First-principles data

* P43212 Y2Ge2O7(001) on P-4m2 HgCdTe2(001) [zincblende (100)]: r2SCAN+rVV10 shortest interatomic distance across the interface 2.35 Å
* orthorhombic MgBeTe2 (Pmc2_1): r2SCAN+rVV10 calculated Eg 2.67 eV
* orthorhombic Ba2BiInSe5 (Cmc2_1), manganese substitutional on indium (Mn_{In}): r2SCAN+rVV10 with HSE06 band edges zero-phonon line (ZPL) for electron capture at q = 0 1.33 eV
* monoclinic CoFeF4 (P2_1/c): DFT-HSE06 clamped-ion dielectric permittivity ε(∞) 2.40, optical refractive index 1.55, n_max − n_min 0.016, reflectivity below the band gap 0.047, electronic part of the polarisability (αel) 5.45 Å³ per formula unit
* orthorhombic LaAu2Zn4 (Cmmm): DFT-r2SCAN N(EF) 0.40 per eV per atom
* tetragonal Ga2At3 (I4_1/amd), -1.5% biaxial strain in the (110) plane: PET-MAD-S 1.6 (machine-learned potential) mean atomic volume 37.2 Å3/atom
* orthorhombic La11Cu4Zn9 (Cmmm): DFT-r2SCAN formation energy per atom -0.27 eV per atom
* tetragonal LaYAg2 (P4/mmm): DFT-r2SCAN spectral width of the indefinite-permittivity range 0.00 eV, mean interband ε″ (800–2500 nm) 27
* orthorhombic AuGeTe (Pmn2_1): r2SCAN+rVV10 CIELAB lightness L* 77, colour parameter a* -3, b* 0.00, C*ab 3
* rhombohedral Ag3TaSSe3 (R3m), +2% biaxial strain in the (11-20) plane: DFT-PBEsol reciprocal of the direction-averaged inverse hole effective mass 0.645 m_e, energy difference ΔE with respect to the unstrained lattice 2.960 meV atom⁻¹, average in-plane stress (tensile positive) 0.861 GPa
* tetragonal SrCu2O2 (I4_1/amd), electrons: PBEsol on HSE06 bands + spin-orbit coupling a-axis conductivity mass at 300 K 0.29 m_e, conductivity effective mass along the c axis at 300 K 0.48 m_e
* tetragonal HfTiAs (P4/nmm): DFT-r2SCAN Hf 5d PDOS at EF (states/eV/Hf atom) 0.50, Ti 3d PDOS at EF (states/eV/Ti atom) 0.85, As 4s PDOS at EF (states/eV/As atom) 0.006, As 4p PDOS at EF (states/eV/As atom) 0.039
* monoclinic KRb5Ag2Br4 (C2/m), -1.5% uniaxial strain along [100]: RS-DDH calculated minimum direct band gap 3.291 eV
* monoclinic Ba6Te3SeS2 (C2/m), lanthanum substitutional on barium (La_{Ba}), site 4i at 0.24 0 0.73, in the growth that favours it most: r2SCAN+rVV10 with HSE06 band edges E_form (EF at midgap) -0.52 eV
* BaCaMgBr6 (P-31c): r2SCAN+rVV10 hole effective mass in the ab plane 14 m_e, mh* along c 1.5 m_e
* monoclinic BaFe(PO4)2 (C2/m): DFT-r2SCAN Curie temperature 118 K, mean-field ordering temperature 208 K, Curie–Weiss temperature 208 K, width of the magnon spectrum 41 meV
* La6HgGe2S14 (P3): DFT-r2SCAN formation energy per atom -1.81 eV per atom
* ScIn(BO3)2 (R-3), O vacancy: r2SCAN with HSE06 band edges (0/2+) level relative to the valence band maximum 2.98 eV, (0/2+) level's depth below the conduction band minimum 3.00 eV, (1-/0) level relative to the valence band maximum 5.29 eV, (1-/0) level's depth below the conduction band minimum 0.69 eV, (2-/1-) level relative to the valence band maximum 5.43 eV, (2-/1-) level's depth below the conduction band minimum 0.54 eV
* orthorhombic Pd14GaGe (Amm2): DFT-r2SCAN free-carrier plasma frequency 3.32 eV, rms Fermi velocity ⟨v_F²⟩^(1/2) 2.39 ×10⁵ m/s, product of resistivity and mean free path 12.6 ×10⁻¹⁶ Ω m², min. plasma freq. 3.02 eV, plasma frequency along the direction where it is highest 3.61 eV, ρλ along the most favorable axis 11.2 ×10⁻¹⁶ Ω m²
* orthorhombic K2Co2F7 (Ama2): r2SCAN+U mh* along c 12 m_e, hole effective mass along [100] 46 m_e
* Sr3Y(BO3)3 (R-3): GW (G0W0 from r2SCAN) calculated Eg 7.57 eV
* zinc metagermanate ilmenite: DFT-r2SCAN hole effective mass in the ab plane 4.6 m_e, mh* along c 1.8 m_e
* monoclinic zirconia, titanium–hafnium complex (Ti_{Zr}–Hf_{Zr}): PBE0 (0/1+) level relative to the valence band maximum 0.68 eV, (1-/0) level relative to the valence band maximum 4.08 eV, (2-/1-) level relative to the valence band maximum 5.50 eV
* hexagonal Ca2Ag7In12 (P-6): DFT-r2SCAN N(EF) 0.36 per eV per atom
* trigonal MgZn2P2 (P-3m1): r2SCAN shifted to the HSE06 gap calculated offset of the absorption onset above the band gap 1.50 eV, threshold energy for direct absorption of 10 per micrometer 2.86 eV, absorption coefficient at 589 nm from direct transitions 0.00 per μm, ideal PCE at 0.5 μm absorber thickness (direct transitions only) 3.4 %
* orthorhombic RuCo2GeSi2 (Amm2), -1% uniaxial strain along [001]: DFT-PBEsol (remark: doubtful: the average over energy may be far from the value at the Fermi level itself, and can even change the other way) electronic DOS in a window of about ±0.2 eV centered on the Fermi energy 0.621 states/eV per atom
* tetragonal strontium magnesium molybdate, interstitial hydrogen (H_{i}): r2SCAN with HSE06 band edges (remark: further charges may be stable) unpaired electron count at charge +1 0.00, unpaired electron count at charge 0 1
* RbPbIF2 (Cmcm): DFT-r2SCAN principal component of the electric field gradient at the rubidium site 3.14 ×10²¹ V/m², η of the EFG at Rb 0.68, magnitude of the Rb quadrupole coupling constant 10.1 MHz, highest Rb NQR frequency 5.44 MHz, principal component of the electric field gradient at the lead site 8.45 ×10²¹ V/m², η of the EFG at Pb 0.35
* SrCuSF (P4/nmm): DFT-PBEsol E_onset (α = 10 μm⁻¹) 2.842 eV, reflectance at 589 nm 22.25 %, n(589 nm) 2.780, k (589 nm) 0.116, n(193 nm) 2.460, k (193 nm) 0.852
* C2/c Y2SiO5(10-1) on P42/mnm ZnF2(110): r2SCAN+rVV10 interfacial work of separation 1.20 J/m2, shortest interatomic distance across the interface 1.92 Å, interfacial dipole shift -1.18 eV
* rhombohedral Ru2GeO (R3m): DFT-PBEsol frequency of the lowest Γ-point optical mode (negative values denote imaginary frequencies) 38.81 cm⁻¹
* orthorhombic Fe3PtPd2 (Cmmm): EAM (force field) frequency of the lowest Γ-point optical mode (negative values denote imaginary frequencies) 104.8 cm⁻¹